| crystal | space group | functional | result |
|---|---|---|---|
| V4Mo3Ir | P4/mmm | DFT (r2SCAN) | conventional cell volume (Z = 1) 112.7 Å³ |
| Ti2GaN | R-3m, rhombohedral | DFT (r2SCAN) | conventional cell volume (hexagonal axes) 155.1 Å³; number of formula units Z 3; volume per atom 12.93 Å³ |
| PdCoSi2 | Pmn21, orthorhombic | DFT-PBEsol | conventional cell volume 103.6 Å³; number of formula units Z 2; volume per atom 12.96 Å³ |
| InGa2AlP4 | I-4, tetragonal | DFT (LDA) | conventional cell volume 335.4 Å³; number of atoms in the cell 16 |
| 2H-SnS2 | P-3m1, trigonal | r2SCAN+rVV10 | conventional cell volume (Z = 1) 68.82 Å³ |
| Ba3HfSn2O9 | P-3m1 | DFT (r2SCAN) | conventional cell volume (Z = 1) 213.8 Å³; volume per atom 14.25 Å³ |
| SrMgAlNbO6 | F-43m | AM05 | conventional cell volume 451.3 Å³; number of atoms in the cell 40; volume per atom 11.28 Å³ |
| InAl3As4 | Amm2 | PET-OMAD-S (machine-learned potential) | conventional cell volume 386.2 Å³; number of formula units Z 2 |
| GaOF | Pmn21, orthorhombic | DFT (r2SCAN) | conventional cell volume 62.82 Å³; number of atoms in the cell 6 |
| VSSe | P63mc, hexagonal | r2SCAN+D3(BJ) | conventional cell volume 114.2 Å³; number of atoms in the cell 6 |
| antifluorite Na2O | - | DFT-PBEsol | conventional cell volume (12 atoms) 169.0 Å³ |
| Au4Ag5In | C2/m, monoclinic | DFT (r2SCAN) | conventional cell volume (Z = 2) 355.2 Å³ |